Calculations on chalcopyrite AgGaS2 (space group I-42d) (under biaxial strain of +3.6% in the (100) plane) with DFT-r2SCAN yield a density of 4.572 g/cc, an avg. NN distance r_NN of 2.366 Å, a maximum distance from S to its first-shell neighbors of 2.582 Å and a strain along the (100) plane normal of -4.851 %. In experiments on unstrained AgGaS2 (I-42d), the density is 4.58 g/cm³.